DFT results

* orthorhombic GaPd2La (space group Pnma): r2SCAN meta-GGA unit cell volume 317.6 Å³, number of formula units Z 4
* In4GaN5 (space group I-4): PBEsol0+SOC unit cell volume (20 atoms) 283.9 Å³